First-principles data

compound & symmetry & theory & remark & result \\
\hline
LiWAsO6 & P42nm & r2SCAN & - & total spin moment per formula unit 0.00 μB \\
Mg$_{3}$Ga$_{2}$S$_{6}$ & #146 & r2SCAN+rVV10 & - & magnetic moment 0.00 μB per formula unit \\
Al$_{2}$TeO$_{6}$ & #70 & r2SCAN+rVV10 & - & magnetic moment per formula unit 0.00 μB \\
CoInSn & #216 & r2SCAN & - & total magnetic moment 0.00 μB per formula unit \\
Ba(N3)Cl & P21/m & HSE06 & - & total moment μ$_{tot}$ 0.00 μB per formula unit \\
CaIrO3 & Cmcm & r2SCAN & other calculations of this phase find no net moment & net magnetic moment 1.01 μB per formula unit \\
NiZnSi$_{2}$O$_{6}$ & #15 & r2SCAN & other calculations of this phase find no net moment & total moment μ$_{tot}$ 2.0 μB per formula unit \\
Rb$_{4}$Cu$_{2}$Fe$_{4}$O$_{9}$ & #5 & r2SCAN & - & M$_{tot}$ per f.u. 0.00 μB \\